{"formula": "cubic Ni3PtH", "sg": "No. 221", "xc": "r2SCAN meta-GGA", "volume of the conventional unit cell (5 atoms) [Å³]": 49.20}
{"formula": "monoclinic Bi2Hf5S13", "sg": "No. 12", "xc": "r2SCAN+rVV10", "unit cell volume [Å³]": 1010, "number of atoms in the cell": 40}
{"formula": "monoclinic La2Y2PSbBi2", "sg": "No. 10", "xc": "PET-MAD-S 1.6 (machine-learned potential)", "volume of the unit cell [Å³]": 252.2, "number of formula units Z": 1, "volume per atom [Å³]": 31.53}
{"formula": "Mg6CdZn", "sg": "I4/mmm", "xc": "r2SCAN meta-GGA", "volume of the unit cell [Å³]": 335.9, "number of atoms in the cell": 16}
{"formula": "monoclinic TiTaCN", "sg": "No. 12", "xc": "GGA-PBEsol", "unit cell volume (Z = 4) [Å³]": 163.0}
{"formula": "rhombohedral BaZn", "sg": "No. 166", "xc": "r2SCAN+rVV10", "cell volume V (hexagonal axes, 12 atoms) [Å³]": 466.4, "volume per atom [Å³]": 38.87}
{"formula": "tetragonal Sc2MgGa2", "sg": "No. 127", "xc": "r2SCAN meta-GGA", "conventional cell volume [Å³]": 198.9, "number of formula units Z": 2, "volume per atom [Å³]": 19.89}
{"formula": "rubidium-intercalated graphite (RbC8)", "xc": "revPBE+D3", "unit cell volume (72 atoms) [Å³]": 959.0}
{"formula": "PdGaSn3", "sg": "C2/m", "xc": "r2SCAN meta-GGA", "volume of the unit cell [Å³]": 463.6, "number of formula units Z": 4}
{"formula": "orthorhombic KAg3F6", "sg": "No. 65", "xc": "SevenNet-l3i5 (machine-learned potential)", "conventional cell volume [Å³]": 351.3, "number of atoms in the cell": 20, "volume per atom [Å³]": 17.57}
{"formula": "monoclinic Rb3LaBr6", "sg": "No. 12", "xc": "SevenNet-0 (machine-learned potential)", "unit cell volume (20 atoms) [Å³]": 886.8}
{"formula": "orthorhombic ScTaRu2", "sg": "No. 51", "xc": "r2SCAN meta-GGA", "cell volume [Å³]": 128.1, "number of formula units Z": 2}
{"formula": "Li3RhH6", "sg": "C2/m", "xc": "GGA-PBEsol", "conventional cell volume (Z = 2) [Å³]": 154.3, "volume per atom [Å³]": 7.715}
{"formula": "monoclinic Mg2Pd2Ga3", "sg": "No. 12", "xc": "GGA-PBEsol", "volume of the conventional unit cell (14 atoms) [Å³]": 235.3}
{"formula": "orthorhombic VCr5", "sg": "No. 65", "xc": "r2SCAN meta-GGA", "cell volume V [Å³]": 155.3, "number of formula units Z": 2}
{"formula": "RuP4O11", "sg": "P-1", "xc": "r2SCAN+rVV10", "conventional cell volume (Z = 1) [Å³]": 202.9, "volume per atom [Å³]": 12.68}
{"formula": "Nb2Ga3Al3", "sg": "P-4m2", "xc": "r2SCAN meta-GGA", "cell volume (8 atoms) [Å³]": 124.6}
{"formula": "TiRh2Al3", "sg": "P4/mmm", "xc": "HISS", "conventional cell volume [Å³]": 83.69, "number of formula units Z": 1}
{"formula": "rhombohedral Na2Ge3As2O12", "sg": "No. 148", "xc": "r2SCAN meta-GGA", "volume of the conventional unit cell (hexagonal axes, Z = 3) [Å³]": 579.7}
{"formula": "monoclinic FrCs2K3Br6", "sg": "No. 12", "xc": "GGA-PBEsol", "cell volume V [Å³]": 982.7, "number of formula units Z": 2}
{"formula": "CdNb2O6", "sg": "P-31m", "xc": "GGA-PBEsol", "conventional cell volume (9 atoms) [Å³]": 113.4, "volume per atom [Å³]": 12.60}
{"formula": "Sc3InO6", "sg": "R3", "xc": "GGA-PBE", "cell volume (hexagonal axes, Z = 3) [Å³]": 368.8}
{"formula": "tetragonal ZrVAl2", "sg": "No. 123", "xc": "HSE06 hybrid DFT", "unit cell volume (Z = 1) [Å³]": 65.94, "volume per atom [Å³]": 16.49}
{"formula": "GeSi2O2", "sg": "P2221", "xc": "r2SCAN meta-GGA", "volume of the conventional unit cell [Å³]": 1325, "number of formula units Z": 16, "volume per atom [Å³]": 16.56}
{"formula": "α-tungsten carbide", "xc": "MACE-MPA-0 (machine-learned potential)", "volume of the conventional unit cell [Å³]": 20.47, "number of formula units Z": 1}
{"formula": "NiAl3Ge3", "sg": "R-3m", "xc": "r2SCAN meta-GGA", "unit cell volume (hexagonal axes, Z = 6) [Å³]": 800.5}
{"formula": "Ni5PdFe2", "sg": "I4/mmm", "xc": "PET-OMat-S (machine-learned potential)", "unit-cell volume (16 atoms) [Å³]": 187.0}
{"formula": "orthorhombic Y2NiGe6", "sg": "No. 38", "xc": "r2SCAN meta-GGA", "unit-cell volume [Å³]": 344.2, "number of atoms in the cell": 18}
{"formula": "trigonal BaTl2H2", "sg": "No. 164", "xc": "r2SCAN meta-GGA", "unit cell volume [Å³]": 112.8, "number of atoms in the cell": 5, "volume per atom [Å³]": 22.57}
{"formula": "Fe3Zn", "sg": "Immm", "xc": "vdW-DF-cx", "cell volume V (8 atoms) [Å³]": 92.34, "volume per atom [Å³]": 11.54}
{"formula": "B20 osmium monosilicide", "xc": "vdW-DF-cx", "cell volume V [Å³]": 107.8, "number of formula units Z": 4}
{"formula": "trigonal WSi3C4", "sg": "No. 156", "xc": "GFN1-xTB (tight binding)", "unit-cell volume (8 atoms) [Å³]": 95.03}